[HSE06 with spin-orbit coupling, on the junction's k-mesh] h-GaTe: calculated energy gap Eg of the crystal forming the junction (spin-orbit interaction included) = 0.76 eV